monoclinic SiGe5N8 in Pm was studied in SevenNet-0 (machine-learned potential), where its unit cell volume equals 172.5 Å³ and its number of formula units Z equals 1. Within DFT-PBE, trigonal ScAgCs2Cl6 in P-3m1 is found to have a unit cell volume of 313.4 Å³ and a number of atoms in the cell of 10.